formula	symmetry	case	functional	remark	result	experiment
CaSb4O4(SO4)2(OH)2·2H2O	C2/c	-	r2SCAN+rVV10	-	average net Bader charge per Ca atom 1.67 e; average net Bader charge per Sb atom 2.02 e; average net Bader charge per H atom 0.65 e; average net Bader charge per S atom 4.06 e; average net Bader charge per O atom -1.36 e	-
SrCO3	R3m, no. 160	[0001] axis strained uniaxially by -1.5%	DFT (PBEsol)	-	lowest zone-center optical phonon frequency (negative if imaginary) 131.3 1/cm	-
La2Pd4GeAs3	P-4m2, no. 115	neutral palladium vacancy (site 3 of 3), 30-atom supercell, referenced to the pure elements	DFT (PBEsol)	-	energy of formation 1.53 eV	-
TaS2	P2_1/m, no. 11	-	r2SCAN meta-GGA	-	root-mean-square Fermi speed ⟨v_F²⟩^(1/2) 3.56 10⁵ m/s; plasma frequency for light polarized along a 1.92 eV; b-axis plasma frequency 3.10 eV; ħω_p,c 1.28 eV; average in-plane plasma frequency (r2SCAN) 2.58 eV	-
Sc2InIrO8	Cmmm, no. 65	-	r2SCAN meta-GGA	-	heat of formation -2.14 eV per atom	-
Ba3Nb16O23	Cmmm, no. 65	-	r2SCAN meta-GGA	without LO-TO splitting	top zone-centre optical mode 596 1/cm	-
RuB	Immm, no. 71	-	HSE06 hybrid DFT	-	computed E_gap 0.00 eV	-
CsMgCd3As3	Pmm2	-	r2SCAN+rVV10	-	nearest-neighbour Cd–As distance 2.65 angstrom; nearest-neighbour Mg–As distance 2.67 angstrom; nearest-neighbour Cs–As distance 3.83 angstrom	-
CaYCo4P4	P4/mmm, no. 123	-	r2SCAN meta-GGA	-	σ_abs/V for a small spherical nanoparticle in water at λ = 400–700 nm 18 μm²/μm³; σ_abs/V for a small spherical nanoparticle in water at λ = 700–1350 nm 7.4 μm²/μm³	-
CBrN	Pmmn, no. 59	P = 2 GPa	PET-OMat-S+D3(BJ) (machine-learned potential)	-	lowest zone-center optical phonon frequency (negative if imaginary) 64.62 1/cm	-
HgGa2Al2	R-3m	-	r2SCAN+rVV10	-	plasma frequency for light polarized along a 9.35 eV; b-axis plasma frequency 9.35 eV; ħω_p,c 7.41 eV; largest principal plasma frequency 9.35 eV	-
BaAu2Zn	R-3m, no. 166	-	r2SCAN meta-GGA	-	nearest-neighbour Au–Zn distance 2.71 angstrom; nearest-neighbour Ba–Au distance 3.40 angstrom	-
HfPdPt	I4mm, no. 107	-	r2SCAN meta-GGA	-	η of the EFG at Hf 0.00; Pd-site V_zz -9.24 ×10²¹ V/m²; η of the EFG at Pd 0.00	-
BiScO4	P2/c, no. 13	at 300 kelvin	r2SCAN meta-GGA	-	κ_L ∥ a (within one 100 nm grain) 6.2 W m⁻¹ K⁻¹; b-axis κ_ph within one 100 nm crystallite 5.7 W m⁻¹ K⁻¹; intragrain lattice thermal conductivity along c for a grain size of 100 nm 7.2 W m⁻¹ K⁻¹	-
Heusler Rh2CuSn	Fm-3m, no. 225	-	HSE06 hybrid DFT	-	electronic DOS in a window of about ±0.2 eV centered on the Fermi energy 0.295 states/eV per atom; average band velocity magnitude at E_F 7.052 10⁵ m/s	-
Ge2Sb2O	Cmc2_1, no. 36	-	DFT (PBEsol)	-	computed E_gap 0.00 eV	-
Ba2ZnIn	P4/mmm	-	r2SCAN meta-GGA	-	Re(ε) at 633 nm -7.1; imaginary dielectric function ε_2(633 nm) 14	-
HfNiGe2	P4/nmm, no. 129	-	r2SCAN meta-GGA	-	Hf-site V_zz -6.31 ×10²¹ V/m²; η of the EFG at Hf 0.00; magnitude of C_Q(Hf) 514 MHz; highest Hf NQR frequency 110 MHz; Ni-site V_zz 2.75 ×10²¹ V/m²; η of the EFG at Ni 0.00	-
Pt4SiB	C2/m, no. 12	-	r2SCAN meta-GGA	-	elastic shear modulus 57.5 GPa; Young's modulus E 160 GPa; ν 0.39; density 16 g/cm³; hydrostatic bulk modulus 235 GPa; A_U 11	-
SrCu2(BO3)2	I-42m, no. 121	-	r2SCAN meta-GGA	-	distance to the convex hull 35 meV/atom; cohesion energy 5.65 eV per atom; density 4.08 g/cm³	density 4.1 g/cm³ (tetragonal)
Zr3MoIn2C2	P3m1, no. 156	-	DFT (PBEsol)	-	lowest zone-center optical phonon frequency (negative if imaginary) 64.84 1/cm; phonon-induced electrical resistivity parallel to the basal plane at room temperature 22.98 μΩ·cm; phonon-induced electrical resistivity in the c direction at room temperature 88.57 μΩ·cm; electronic mean free path at room temperature 15.07 nm	-
YScGa4	F-43m, no. 216	-	r2SCAN meta-GGA	-	imaginary part of the interband dielectric function at 0.5 eV 24; imaginary part of the interband dielectric function at 0.75 eV 24; imaginary part of the interband dielectric function at 1 eV 20; imaginary part of the interband dielectric function at 1.25 eV 34; imaginary part of the interband dielectric function at 1.5 eV 38; imaginary part of the interband dielectric function at 2 eV 30	-
CoIr3Sb4Te4	R3, no. 146	-2.4% biaxial strain parallel to (0001)	r2SCAN meta-GGA	-	lowest zone-center optical phonon frequency (negative if imaginary) 93.90 1/cm	-
BaSrHfSnO6	F-43m, no. 216	free carriers (electrons)	r2SCAN + spin-orbit coupling	-	thermopower S with 1e+18 carriers/cm³ at room temperature -365 uV/K; thermopower S with 1e+19 carriers/cm³ at room temperature -178 uV/K; thermopower S with 1e+20 carriers/cm³ at room temperature -52 uV/K	-